First-principles data

| crystal | symmetry | functional | result |
|---|---|---|---|
| PdCuGe | P-62m | DFT-r2SCAN | unit cell volume 125.1 Å³; number of formula units Z 3; volume per atom 13.90 Å³ |
| LuNi<sub>2</sub>Tl | Fm-3m | DFT-r2SCAN | cell volume V 262.1 Å³; number of formula units Z 4 |
| Al<sub>2</sub>Ga<sub>4</sub>SbPAs<sub>4</sub> | Cm | DFT-HSE06 | unit cell volume 562.9 Å³; number of atoms in the cell 24 |
| PbCdSn<sub>2</sub>TeSe<sub>3</sub> | Pmmm | DFT-PBEsol | cell volume (Z = 1) 215.6 Å³; volume per atom 26.95 Å³ |
| Ti<sub>5</sub>O<sub>2</sub> | C2/c | DFT-r2SCAN | cell volume V (28 atoms) 362.3 Å³ |
| Hf2VC | P63/mmc | DFT-PBEsol | unit cell volume 123.7 Å³; number of formula units Z 2 |
| YLuO3 | P63/mmc | DFT-PBEsol | unit cell volume 143.9 Å³; number of formula units Z 2; volume per atom 14.39 Å³ |
| CdGaAsO | P6<sub>3</sub> | r²SCAN+rVV10 | cell volume 486.2 Å³; number of formula units Z 6 |
| FeSi-type RhGe | - | DFT-r2SCAN | cell volume 118.1 Å³; number of atoms in the cell 8; volume per atom 14.76 Å³ |
| CaAgCu4 | F-43m | DFT-PBEsol | unit cell volume 351.2 Å³; number of formula units Z 4 |
| Co<sub>4</sub>Hf<sub>4</sub>Si<sub>7</sub> | I4/mmm | DFT-r2SCAN | cell volume V 815.0 Å³; number of atoms in the cell 60 |
| Ti2HgB2F2 | P-3m1 | r²SCAN+rVV10 | conventional cell volume 87.92 Å³; number of atoms in the cell 7 |
| MnCoAs | Pnma | DFT-r2SCAN | cell volume V (12 atoms) 159.4 Å³ |
| K<sub>2</sub>CuCl<sub>2</sub>F<sub>2</sub> | I4/mmm | DFT-r2SCAN | unit cell volume (14 atoms) 270.9 Å³; volume per atom 19.35 Å³ |
| Sn<sub>2</sub>Pb<sub>2</sub>CGe<sub>3</sub> | R3m | DFT-r2SCAN | cell volume (hexagonal axes) 649.5 Å³; number of formula units Z 3 |
| Rb<sub>3</sub>KCd<sub>2</sub>Pb<sub>2</sub> | Pm | DFT-r2SCAN | volume of the unit cell 335.6 Å³; number of formula units Z 1 |
| InPbO<sub>2</sub> | P4/mmm | revPBE+D3(BJ) | conventional cell volume (4 atoms) 66.03 Å³ |
| Gd<sub>4</sub>GaSbS<sub>9</sub> | Aea2 | RPBE | conventional cell volume 2851 Å³; number of atoms in the cell 120 |
| WMo<sub>2</sub>N<sub>3</sub> | Cm | DFT-PBE | cell volume (Z = 4) 243.2 Å³ |
| CsCl-type AlRu | - | DFT-PBE | cell volume V (Z = 1) 27.11 Å³; volume per atom 13.55 Å³ |
| In<sub>2</sub>TaO<sub>5</sub> | P-1 | DFT-r2SCAN | cell volume (64 atoms) 859.5 Å³; volume per atom 13.43 Å³ |
| InGa<sub>3</sub>O<sub>6</sub> | Cm | GFN1-xTB (tight binding) | unit cell volume 250.9 Å³; number of formula units Z 2; volume per atom 12.55 Å³ |
| La<sub>22</sub>YThOTe<sub>46</sub> | P1 | DFT-r2SCAN | unit-cell volume 2329 Å³; number of atoms in the cell 71 |
| Nb5Ag | P4/mmm | DFT-HSE06 | conventional cell volume (6 atoms) 107.3 Å³ |
| ZnScS<sub>2</sub> | R-3m | HISS | volume of the conventional unit cell (hexagonal axes, Z = 3) 209.9 Å³ |
| SnGeSiO<sub>6</sub> | P2 | DFT-r2SCAN | volume of the unit cell 155.2 Å³; number of formula units Z 1 |
| Dy<sub>2</sub>Mn<sub>3</sub>Ni | Cmcm | DFT-PBE | cell volume 402.5 Å³; number of formula units Z 4 |
| TlGaSe2 | I4/mcm | HSEsol | conventional cell volume (16 atoms) 406.7 Å³; volume per atom 25.42 Å³ |
| Pb<sub>3</sub>P<sub>2</sub>Se<sub>6</sub> | P-3 | DFT-HSE06 | unit cell volume 317.4 Å³; number of atoms in the cell 11; volume per atom 28.86 Å³ |
| HgSn<sub>2</sub>Bi<sub>2</sub> | P4/mbm | r²SCAN+rVV10 | cell volume (10 atoms) 298.5 Å³ |
| Sc<sub>6</sub>AsN<sub>2</sub>S<sub>3</sub> | C2/m | DFT-r2SCAN | conventional cell volume 384.7 Å³; number of formula units Z 2 |
| Ca<sub>3</sub>Cu<sub>4</sub>Ga<sub>4</sub> | I-43m | DFT-PBEsol | unit-cell volume (22 atoms) 410.0 Å³ |